First-principles data

formula; space group; method; remark; result; lab value
ZrPd3In2; P4/mmm, No. 123; r²SCAN; -; "energy above hull 80 meV/atom; cohesive energy 4.42 eV/atom; states at Fermi level 0.27 per eV per atom; unenhanced Sommerfeld coefficient 3.84 mJ/(mol K²); density 9.80 g/cm³"; -
BaTm2S4; Pnma, No. 62; r2SCAN+rVV10; -; "isochoric heat capacity (50 K) 49.7 J/(mol K); isochoric heat capacity (100 K) 105.0 J/(mol K); isochoric heat capacity (200 K) 149.8 J/(mol K); isochoric heat capacity (298 K) 162.4 J/(mol K); isochoric heat capacity (600 K) 171.5 J/(mol K); isochoric heat capacity (1000 K) 173.6 J/(mol K)"; -
MnBSn; P2_1/m, No. 11; PBEsol+DMFT; -; electronic heat capacity coefficient γ 11.787 mJ/(mol K²); -
Ca2Pd4Ge3As; P-4m2, No. 115; r²SCAN; -; "energy above hull 79 meV/atom; cohesive energy 4.22 eV/atom; states at Fermi level 0.45 per eV per atom; unenhanced Sommerfeld coefficient 10.5 mJ/(mol K²); density 6.98 g/cm³"; -
ScZr3Mo8; R3m; r²SCAN; -; "energy above hull 0.0 meV/atom; cohesive energy 5.61 eV/atom; states at Fermi level 0.56 per eV per atom; unenhanced Sommerfeld coefficient 15.8 mJ/(mol K²); density 8.27 g/cm³"; -
glassy Nb0.71Bi0.29O2.21; -; r2SCAN+rVV10; a learned potential made the glass; "vibrational entropy at 300 K 2.66 k_B per atom; zero-point energy 66.4 meV/atom"; -
InSb4Te7; P-3m1, No. 164; r2SCAN+rVV10; -; "energy above hull 19 meV/atom; cohesive energy 2.78 eV/atom; states at Fermi level 0.26 per eV per atom; unenhanced Sommerfeld coefficient 7.3 mJ/(mol K²); density 6.43 g/cm³; formation energy with spin-orbit coupling -0.159 eV/atom"; -
LiTl3F6; Fm-3m, No. 225; r²SCAN; -; "vibrational entropy (50 K) 75 J/(mol K); vibrational entropy (100 K) 165 J/(mol K); vibrational entropy (200 K) 294 J/(mol K); vibrational entropy (298 K) 383 J/(mol K); vibrational entropy (600 K) 549 J/(mol K); vibrational entropy (1000 K) 675 J/(mol K)"; -
CoNi2Al3; P4/mmm; PBEsol+DMFT; -; electronic heat capacity coefficient γ 6.456 mJ/(mol K²); -
Th2Ni7; R-3m; r²SCAN; -; "energy above hull 0.0 meV/atom; cohesive energy 5.32 eV/atom; states at Fermi level 0.75 per eV per atom; unenhanced Sommerfeld coefficient 15.93 mJ/(mol K²); density 11.17 g/cm³; formation energy with spin-orbit coupling -0.388 eV/atom"; -
Er2Ru3Si5; Ibam, No. 72; r²SCAN; -; "energy above hull 0.0 meV/atom; states at Fermi level 0.15 per eV per atom; unenhanced Sommerfeld coefficient 3.4 mJ/(mol K²); density 8.09 g/cm³"; -
LiMgHf2Rh4; R-3m, No. 166; r²SCAN; -; "energy above hull 0.0 meV/atom; cohesive energy 5.54 eV/atom; states at Fermi level 0.34 per eV per atom; unenhanced Sommerfeld coefficient 6.40 mJ/(mol K²); density 10.8 g/cm³; formation energy with spin-orbit coupling -0.824 eV/atom"; -
Ba2LaMnSe5; Cmc2_1, No. 36; r2SCAN+rVV10; -; "isochoric heat capacity (50 K) 108.9 J/(mol K); isochoric heat capacity (100 K) 177.3 J/(mol K); isochoric heat capacity (200 K) 210.6 J/(mol K); isochoric heat capacity (298 K) 217.8 J/(mol K); isochoric heat capacity (600 K) 223.2 J/(mol K); isochoric heat capacity (1000 K) 224.1 J/(mol K)"; -
V5W5Si6; Cm, No. 8; r²SCAN; -; "energy above hull 41 meV/atom; cohesive energy 6.11 eV/atom; states at Fermi level 0.63 per eV per atom; unenhanced Sommerfeld coefficient 23.8 mJ/(mol K²); density 10.18 g/cm³; formation energy with spin-orbit coupling -0.395 eV/atom"; -
BiCdO2Cl; P2_1/m, No. 11; r2SCAN+rVV10; -; "vibrational entropy (50 K) 21.5 J/(mol K); vibrational entropy (100 K) 56.5 J/(mol K); vibrational entropy (200 K) 112.5 J/(mol K); vibrational entropy (298 K) 153.5 J/(mol K); vibrational entropy (600 K) 234.0 J/(mol K); vibrational entropy (1000 K) 296.0 J/(mol K)"; -
PdPtSi; F-43m, No. 216; PBEsol+DMFT; -; electronic heat capacity coefficient γ 3.216 mJ/(mol K²); -
MnFe15; Pm-3m, No. 221; r²SCAN; -; "energy above hull 25 meV/atom; cohesive energy 4.55 eV/atom; states at Fermi level 0.52 per eV per atom; unenhanced Sommerfeld coefficient 19.5 mJ/(mol K²); density 7.87 g/cm³"; -
RbSH (rubidium bisulfide); P2_1/m, No. 11; r2SCAN+rVV10; -; "isochoric heat capacity (50 K) 29.1 J/(mol K); isochoric heat capacity (100 K) 45.3 J/(mol K); isochoric heat capacity (200 K) 57.9 J/(mol K); isochoric heat capacity (298 K) 62.1 J/(mol K); isochoric heat capacity (600 K) 66.0 J/(mol K); isochoric heat capacity (1000 K) 69.0 J/(mol K)"; RbSH (α): heat capacity = 18.9 cal/(mol K) (298 to 403 K, constant Cp from heat content over range)
NbPt3; Pmmn; r²SCAN; -; "vibrational entropy (50 K) 17.2 J/(mol K); vibrational entropy (100 K) 56.4 J/(mol K); vibrational entropy (200 K) 115.2 J/(mol K); vibrational entropy (298 K) 152.8 J/(mol K); vibrational entropy (600 K) 221.2 J/(mol K); vibrational entropy (1000 K) 271.6 J/(mol K)"; -
LiCa7Mg15GaO24; P3m1, No. 156; a learned potential, harmonic, at constant volume, without any electrons' part, on a structure that the potential relaxed and DFT didn't; -; harmonic heat capacity at 298 K by a learned potential 922 J/(mol K); -
Zr8N7; C2/m, No. 12; r²SCAN; -; "energy above hull 1 meV/atom; cohesive energy 7.11 eV/atom; states at Fermi level 0.30 per eV per atom; unenhanced Sommerfeld coefficient 10.6 mJ/(mol K²); density 7.11 g/cm³"; -
A15 Mo3Ge; Pm-3n, No. 223; PBEsol+DMFT; -; electronic heat capacity coefficient γ 5.372 mJ/(mol K²); -
glassy Hf0.59Y0.31Ta0.1O1.895; -; r2SCAN+rVV10; a learned potential made the glass; "vibrational entropy at 300 K 2.49 k_B per atom; zero-point energy 65.7 meV/atom"; -
spinel zinc cobaltite (ZnCo2O4); -; r2SCAN, quasi-harmonic to first order, at constant pressure, with the electrons' part, if any; -; heat capacity at constant pressure at 300 K by r2SCAN 121.8 J/(mol K); -
MnIn2F5; Pbcn; r2SCAN+U; -; "energy above hull 130 meV/atom; states at Fermi level 0.21 per eV per atom; unenhanced Sommerfeld coefficient 3.92 mJ/(mol K²); density 4.62 g/cm³"; -
Ti4Nb3Rh; Pmmm, No. 47; r²SCAN; -; "energy above hull 79 meV/atom; cohesive energy 5.61 eV/atom; states at Fermi level 1.32 per eV per atom; unenhanced Sommerfeld coefficient 24.88 mJ/(mol K²); density 7.16 g/cm³"; -
Sc5AlSb2; I4/mcm, No. 140; r²SCAN; -; "energy above hull 0.0 meV/atom; cohesive energy 4.40 eV/atom; states at Fermi level 0.67 per eV per atom; unenhanced Sommerfeld coefficient 12.56 mJ/(mol K²); density 4.62 g/cm³; formation energy with spin-orbit coupling -0.796 eV/atom"; -
Ba3Rh8B6; Fmmm, No. 69; r²SCAN; -; "energy above hull 0.0 meV/atom; cohesive energy 5.63 eV/atom; states at Fermi level 0.27 per eV per atom; unenhanced Sommerfeld coefficient 10.9 mJ/(mol K²); density 8.65 g/cm³"; -
Hf7Mo; P4/mmm, No. 123; PBEsol+DMFT; -; electronic heat capacity coefficient γ 30.952 mJ/(mol K²); -
Cs3Sr2PaS6; C2/m, No. 12; r2SCAN+rVV10; -; "isochoric heat capacity (50 K) 115 J/(mol K); isochoric heat capacity (100 K) 206 J/(mol K); isochoric heat capacity (200 K) 268 J/(mol K); isochoric heat capacity (298 K) 284 J/(mol K); isochoric heat capacity (600 K) 295 J/(mol K); isochoric heat capacity (1000 K) 298 J/(mol K)"; -
SnMoO4; I4_1md, No. 109; r²SCAN; -; "isochoric heat capacity (50 K) 10.8 J/(mol K); isochoric heat capacity (100 K) 39.6 J/(mol K); isochoric heat capacity (200 K) 87.0 J/(mol K); isochoric heat capacity (298 K) 112.8 J/(mol K); isochoric heat capacity (600 K) 138.6 J/(mol K); isochoric heat capacity (1000 K) 145.2 J/(mol K)"; -
non-crystalline Fe0.55Ta0.1B0.35; -; r²SCAN; a learned potential made the glass; "vibrational entropy at 300 K 2.68 k_B per atom; zero-point energy 58.3 meV/atom"; -